First-principles data

titanium vanadium silicide (TiVSi4) (F222, no. 22) by PBE -> volume of the conventional unit cell (Z = 4) 322.6 Å³, volume per atom 13.44 Å³
TlICl (I4/mmm, no. 139) by r2SCAN+rVV10 -> unit cell volume (12 atoms) 428.4 Å³
magnesium cobalt oxide (MgCo3O4) (P2/m, no. 10) by rigid-ion Morse (force field) (remark: doubtful) -> volume of the unit cell 76.35 Å³, number of formula units Z 1, volume per atom 9.543 Å³
Fe-Ni-Zn compound Fe4Ni5Zn (Pmmm, no. 47) by r²SCAN -> unit cell volume 112.8 Å³, number of atoms in the cell 10, volume per atom 11.28 Å³